Computed values

Calculations on Cd$_{2}$SeTe (P3m1, no. 156) with LDA yield a conventional cell volume (4 atoms) of 118.9 Å³.
Calculations on half-Heusler TiRhBi with r²SCAN yield a cell volume V of 242.6 Å³ and a number of atoms in the cell of 12.
Calculations on Gd4In2O9 (C2/m) with r²SCAN yield a cell volume V (30 atoms) of 413.4 Å³.
With SevenNet-0 (machine-learned potential), we obtain for YZn2 (P63/mmc) a unit cell volume (Z = 4) of 233.0 Å³.
With r²SCAN, we obtain for ScZrSi$_{2}$Sb$_{2}$ (P4mm, no. 99) a unit-cell volume of 123.2 Å³ and a number of formula units Z of 1.
Calculations on CsCl-type FeSi with GGA-PBEsol yield a volume of the conventional unit cell of 20.38 Å³ and a number of atoms in the cell of 2.
Calculations on CsSnBr$_{3}$ (R-3c, no. 167) with PET-OMAD-S (machine-learned potential) yield a unit-cell volume (hexagonal axes) of 1132 Å³ and a number of atoms in the cell of 30.
With rev-vdW-DF2, we obtain for LaRhGa$_{3}$ (I4mm, no. 107) a unit cell volume (10 atoms) of 201.2 Å³.
Calculations on FeAsO$_{4}$ (I4$_{1}$md, no. 109) with r2SCANh yield a unit-cell volume (Z = 4) of 232.6 Å³.
With GGA-PBEsol, we obtain for D023 Pd$_{3}$In a unit-cell volume of 250.2 Å³ and a number of atoms in the cell of 16.
With r2SCAN+rVV10, we obtain for CaTlSeI (R3m) a volume of the conventional unit cell (hexagonal axes) of 401.0 Å³ and a number of formula units Z of 3.
Calculations on LiBiSiO$_{4}$ (Pna2$_{1}$, no. 33) with r²SCAN yield a unit cell volume of 708.4 Å³ and a number of formula units Z of 8.
Calculations on Cs$_{3}$RbAu$_{2}$Bi$_{2}$ (Pm, no. 6) with GGA-PBEsol yield a volume of the conventional unit cell of 330.6 Å³ and a number of atoms in the cell of 8.
With r²SCAN, we obtain for Li$_{4}$ZnN$_{2}$ (R-3m, no. 166) a unit cell volume (hexagonal axes, Z = 3) of 214.4 Å³.
With PET-MAD-S 1.6 (machine-learned potential), we obtain for Mo3S4 (R-3) a cell volume (hexagonal axes, 42 atoms) of 817.5 Å³.
With vdW-DF, we obtain for Cd$_{5}$Ag (P-6m2, no. 187) a unit-cell volume (Z = 1) of 137.1 Å³.
Calculations on Hf$_{2}$Ru$_{6}$C (Fm-3m, no. 225) with r²SCAN yield a cell volume V (36 atoms) of 505.4 Å³ and a volume per atom of 14.04 Å³.
Calculations on gamma-CuBr (F-43m, no. 216) with GGA-PBE yield a unit cell volume (8 atoms) of 187.7 Å³.
Calculations on CdHg$_{6}$Te$_{7}$ (R3m, no. 160) with GGA-PBEsol yield a unit cell volume (hexagonal axes) of 1447 Å³ and a number of atoms in the cell of 42.
With GGA-PBE, we obtain for Sr4AuInN2 (Amm2, No. 38) a unit cell volume of 405.4 Å³ and a number of atoms in the cell of 16.
Calculations on WN$_{2}$ (P6$_{4}$22, no. 181) with PET-MAD-S 1.6+D3(BJ) (machine-learned potential) yield a volume of the unit cell of 185.2 Å³ and a number of formula units Z of 3.
With r2SCAN+SOC, we obtain for Hf2Ta2C3 (I4/mmm) a unit cell volume of 184.6 Å³ and a number of formula units Z of 2.
With HSE12s, we obtain for TiIrSi (Pnma, no. 62) a conventional cell volume (12 atoms) of 170.3 Å³ and a volume per atom of 14.19 Å³.
Calculations on HfSnPt$_{2}$Se$_{8}$ (P2/m, no. 10) with rVV10 yield a unit cell volume (12 atoms) of 292.0 Å³.